Computed values

Q: What does HSE06 with spin–orbit coupling give for hole transport in Ga2Se2S (space group Cc)?
A: The Seebeck coefficient at 600 K (doping 1e+18 per cm³) is 636 μV/K, the Seebeck coefficient at 600 K (doping 1e+19 per cm³) is 438 μV/K, the Seebeck coefficient at 600 K (doping 1e+20 per cm³) is 250 μV/K and the Seebeck coefficient at 600 K (doping 1e+21 per cm³) is 106 μV/K.

Task: estimate the r2SCAN with spin–orbit coupling result for hole transport in calcium niobium oxide (Ca2Nb2O7) (space group Cmc21).
Answer: Seebeck coefficient at 600 K (doping 1e+18 per cm³) 747 μV/K, Seebeck coefficient at 600 K (doping 1e+19 per cm³) 549 μV/K, Seebeck coefficient at 600 K (doping 1e+20 per cm³) 351 μV/K and Seebeck coefficient at 600 K (doping 1e+21 per cm³) 158 μV/K

Q: What does HSE06 with spin–orbit coupling give for electrons in PbSe2 (space group Pa-3)?
A: The Seebeck coefficient at 600 K (doping 1e+18 per cm³) is -285 μV/K, the Seebeck coefficient at 600 K (doping 1e+19 per cm³) is -214 μV/K, the Seebeck coefficient at 600 K (doping 1e+20 per cm³) is -175 μV/K and the Seebeck coefficient at 600 K (doping 1e+21 per cm³) is -119 μV/K.

Q: What does HSE06 with spin–orbit coupling give for hole transport in Ba-Tl compound BaTl2 (space group P63/mmc)?
A: The Seebeck coefficient at 600 K (doping 1e+18 per cm³) is -28 μV/K, the Seebeck coefficient at 600 K (doping 1e+19 per cm³) is -27 μV/K and the Seebeck coefficient at 600 K (doping 1e+21 per cm³) is 18 μV/K.

Q: What does r2SCAN with spin–orbit coupling give for electrons as charge carriers in Bi2AsS2 (space group C2/m) (remark: The undoped crystal's own electrons and holes change the coefficient by 10 μV/K or more up to 10¹⁹ per cm³ at 300 K, up to 10²⁰ at 600 K and up to 10²⁰ at 900 K, and the second set's often at heavier doping and lower temperature too. Those values hang on the gap, and on giving electrons and holes the same relaxation time. r2SCAN usually makes a gap too narrow. HSE06 gives these bands a gap of 0.12 eV)?
A: The Seebeck coefficient at 600 K (doping 1e+18 per cm³) is -40 μV/K, the Seebeck coefficient at 600 K (doping 1e+19 per cm³) is -88 μV/K, the Seebeck coefficient at 600 K (doping 1e+20 per cm³) is -149 μV/K and the Seebeck coefficient at 600 K (doping 1e+21 per cm³) is -55 μV/K.

Task: estimate the r2SCAN with spin–orbit coupling result for holes in Sc2Mo3O12 (space group Pbcn) (remark: The holes are so heavy that they may hop rather than move in bands, which the calculation assumes).
Answer: Seebeck coefficient at 600 K (doping 1e+18 per cm³) 799 μV/K, Seebeck coefficient at 600 K (doping 1e+19 per cm³) 600 μV/K, Seebeck coefficient at 600 K (doping 1e+20 per cm³) 403 μV/K and Seebeck coefficient at 600 K (doping 1e+21 per cm³) 209 μV/K

Q: What does HSE06 with spin–orbit coupling give for holes in Te3Se4 (space group C2/m)?
A: The Seebeck coefficient at 600 K (doping 1e+18 per cm³) is 3 μV/K, the Seebeck coefficient at 600 K (doping 1e+19 per cm³) is 3 μV/K, the Seebeck coefficient at 600 K (doping 1e+20 per cm³) is 2 μV/K and the Seebeck coefficient at 600 K (doping 1e+21 per cm³) is -6 μV/K.

Task: estimate the HSE06 with spin–orbit coupling result for hole transport in simmonsite (Na2LiAlF6) (remark: The holes are so heavy that they may hop rather than move in bands, which the calculation assumes).
Answer: Seebeck coefficient at 600 K (doping 1e+18 per cm³) 911 μV/K, Seebeck coefficient at 600 K (doping 1e+19 per cm³) 713 μV/K, Seebeck coefficient at 600 K (doping 1e+20 per cm³) 515 μV/K and Seebeck coefficient at 600 K (doping 1e+21 per cm³) 316 μV/K

Q: What does r2SCAN with spin–orbit coupling give for hole transport in Ca4P2Se (space group Fd-3m)?
A: The Seebeck coefficient at 600 K (doping 1e+18 per cm³) is 855 μV/K, the Seebeck coefficient at 600 K (doping 1e+19 per cm³) is 657 μV/K, the Seebeck coefficient at 600 K (doping 1e+20 per cm³) is 458 μV/K and the Seebeck coefficient at 600 K (doping 1e+21 per cm³) is 257 μV/K.

Task: estimate the r2SCAN with spin–orbit coupling result for hole transport in fluorite-type RaF2 (remark: The holes are so heavy that they may hop rather than move in bands, which the calculation assumes).
Answer: Seebeck coefficient at 600 K (doping 1e+18 per cm³) 887 μV/K, Seebeck coefficient at 600 K (doping 1e+19 per cm³) 688 μV/K, Seebeck coefficient at 600 K (doping 1e+20 per cm³) 490 μV/K and Seebeck coefficient at 600 K (doping 1e+21 per cm³) 292 μV/K

Q: What does r2SCAN with spin–orbit coupling give for electrons in BiScTeO6 (space group P-31c)?
A: The Seebeck coefficient at 600 K (doping 1e+18 per cm³) is -558 μV/K, the Seebeck coefficient at 600 K (doping 1e+19 per cm³) is -364 μV/K, the Seebeck coefficient at 600 K (doping 1e+20 per cm³) is -203 μV/K and the Seebeck coefficient at 600 K (doping 1e+21 per cm³) is -102 μV/K.

Task: estimate the HSE06 with spin–orbit coupling result for holes in RbAu(SeO4)2 (space group C2/m) (remark: The holes are so heavy that they may hop rather than move in bands, which the calculation assumes).
Answer: Seebeck coefficient at 600 K (doping 1e+18 per cm³) 792 μV/K, Seebeck coefficient at 600 K (doping 1e+19 per cm³) 594 μV/K, Seebeck coefficient at 600 K (doping 1e+20 per cm³) 395 μV/K and Seebeck coefficient at 600 K (doping 1e+21 per cm³) 191 μV/K

Task: estimate the HSE06 with spin–orbit coupling result for electrons as charge carriers in vlodavetsite (Ca2Al(SO4)2ClF2·4H2O).
Answer: Seebeck coefficient at 600 K (doping 1e+18 per cm³) -496 μV/K, Seebeck coefficient at 600 K (doping 1e+19 per cm³) -300 μV/K and Seebeck coefficient at 600 K (doping 1e+20 per cm³) -126 μV/K

Task: estimate the HSE06 with spin–orbit coupling result for holes in Ca3(BO3)As (space group P63/mmc).
Answer: Seebeck coefficient at 600 K (doping 1e+18 per cm³) 738 μV/K, Seebeck coefficient at 600 K (doping 1e+19 per cm³) 541 μV/K, Seebeck coefficient at 600 K (doping 1e+20 per cm³) 351 μV/K and Seebeck coefficient at 600 K (doping 1e+21 per cm³) 193 μV/K

Q: What does r2SCAN with spin–orbit coupling give for electrons in CaLu2O4 (space group Fd-3m)?
A: The Seebeck coefficient at 600 K (doping 1e+18 per cm³) is -471 μV/K, the Seebeck coefficient at 600 K (doping 1e+19 per cm³) is -276 μV/K and the Seebeck coefficient at 600 K (doping 1e+20 per cm³) is -110 μV/K.

Task: estimate the HSE06 result for hole transport in potassium thulium sulfide (KTmS2) (space group R-3m).
Answer: Seebeck coefficient at 600 K (doping 1e+18 per cm³) 653 μV/K, Seebeck coefficient at 600 K (doping 1e+19 per cm³) 455 μV/K, Seebeck coefficient at 600 K (doping 1e+20 per cm³) 261 μV/K and Seebeck coefficient at 600 K (doping 1e+21 per cm³) 92 μV/K